compound & theory & remark & film material's bulk k-value (static, out-of-plane) & ion-clamped dielectric constant of the film's bulk crystal perpendicular to the film plane \\
\hline
monoclinic Al2O3(100)/VN(100) interface & r2SCAN+rVV10 & this method missed its lab check & 8.03 & 3.01 \\
rhombohedral Al2O3(01-12)/TaC(100) interface & r2SCAN+rVV10 & this method missed its lab check & 9.78 & 3.11 \\